CuPN2(110) [I-42d] with a Cu2MgSiSe4(010) [Pmn21] overlayer; r2SCAN+rVV10 with HSE06 band edges; VBO (Cu2MgSiSe4 − CuPN2) 0.467 eV; CBO (Cu2MgSiSe4 − CuPN2) -0.705 eV
ZnWO4(010) [P2/c] with an AlN(10-10) [P63mc] overlayer; r2SCAN+rVV10 with HSE06 band edges; VBO (AlN − ZnWO4) 1.83 eV; CBO (AlN − ZnWO4) 3.12 eV
Fd-3m ZnGa2O4(100) on I-42d ZnSnP2(100); r2SCAN+rVV10 with HSE06 band edges; VBO (ZnGa2O4 − ZnSnP2) -2.53 eV; CBO (ZnGa2O4 − ZnSnP2) 0.18 eV
SnO2(100) [P42/mnm] with a Pb2ZrTiO6(100) [I4mm] [perovskite (110)] overlayer; r2SCAN+rVV10 with HSE06 band edges; VBO (Pb2ZrTiO6 − SnO2) 0.925 eV